At the r²SCAN level, orthorhombic AgPt3 (space group Cmmm, #65) shows a unit-cell volume (8 atoms) of 124.8 Å³.
According to r2SCAN+rVV10, trigonal WSTe (space group P3m1, #156) has a unit-cell volume of 65.17 Å³ and a number of formula units Z of 1.
According to r2SCAN+U, monoclinic Mo9O26 (space group P2/c, #13) has a cell volume (70 atoms) of 1002 Å³.
According to r2SCAN+rVV10, gray As (space group R-3m) has a cell volume (hexagonal axes, 6 atoms) of 130.8 Å³ and a volume per atom of 21.80 Å³.
At the r²SCAN level, Au3TaSe4 (space group Ima2) shows a unit cell volume of 810.7 Å³ and a number of formula units Z of 4.
According to GGA-PBEsol, monoclinic In3SbS3 (space group Cm, #8) has a cell volume V of 427.2 Å³ and a number of atoms in the cell of 14.
At the PET-OMAD-S (machine-learned potential) level, monoclinic MoV2TiSi2 (space group Pm, #6) shows a cell volume V of 82.23 Å³ and a number of formula units Z of 1.
According to GGA-PBE, Sr2CrMoO6 (space group Fm-3m) has a volume of the conventional unit cell (40 atoms) of 485.2 Å³.
According to r²SCAN, tetragonal AlLi3Sb2 (space group I-42d, #122) has a unit-cell volume (24 atoms) of 538.8 Å³.
According to rMS-RPBEl, orthorhombic KCsS2 (space group Imm2, #44) has a unit-cell volume of 344.9 Å³ and a number of atoms in the cell of 8.
According to LAK, rhombohedral HgCdTe2 (space group R3m, #160) has a cell volume (hexagonal axes) of 452.8 Å³ and a number of formula units Z of 3.
According to r²SCAN, AgIr2O5 (space group Pmma) has a unit-cell volume of 188.0 Å³ and a number of formula units Z of 2.